Task: estimate the DFT (r2SCAN) result for Np3PN6 in Cmc2_1.
Answer: mean atomic volume 13.4 Å³/atom

Q: What does DFT (PBEsol) give for CaYZn2Ga2 in P-3m1?
A: The mean atomic volume is 20.2 Å³/atom.

Q: What does r2SCAN+rVV10 give for Sr2Mn2OTe2F2 in I4/mmm?
A: The mean atomic volume is 19.9 Å³/atom.

Q: What does DFT (r2SCAN) give for TiIrSi in Pnma?
A: The mean atomic volume is 14.5 Å³/atom.

Task: estimate the DFT (r2SCAN) result for NiAuSn2 in P-3m1.
Answer: mean atomic volume 19.5 Å³/atom

Q: What does WC give for Zr3Se2S in R32?
A: The mean atomic volume is 19.1 Å³/atom.

Q: What does r2SCAN+rVV10 give for TlOCl in Pmmn?
A: The mean atomic volume is 20.9 Å³/atom.

Q: What does r2SCAN+rVV10 give for RbNa2VS4 in I-42m?
A: The mean atomic volume is 26.2 Å³/atom.

Q: What does DFT (PBEsol) give for ZnAlBO4 in I-4 (+0.8% (001) biaxial strain)?
A: The mean atomic volume is 10.2 Å³/atom.

Task: estimate the DFT (r2SCAN) result for Nd4PdO7 in P-1.
Answer: mean atomic volume 15.0 Å³/atom

Task: estimate the r2SCAN+rVV10 result for Ca2CuAg in Amm2.
Answer: mean atomic volume 24.9 Å³/atom

Task: estimate the PET-OMAD-S (machine-learned potential) result for Ta4VW in C2/m.
Answer: mean atomic volume 16.6 Å³/atom

Task: estimate the hybrid DFT (HSE06) result for NbIr2 in C2/m.
Answer: mean atomic volume 15.1 Å³/atom

Q: What does DFT (r2SCAN) give for Sm2Ir3Ge5 in Ibam?
A: The mean atomic volume is 18.2 Å³/atom.

Q: What does r2SCAN+U give for MgVO2 in R-3m?
A: The mean atomic volume is 9.7 Å³/atom.

Task: estimate the r2SCAN+U result for CdPuO4 in Cmmm.
Answer: mean atomic volume 14.0 Å³/atom